Calculations on W3Nb [Cmmm] with PW91 yield a cell volume of 132.6 Å³ and a number of atoms in the cell of 8.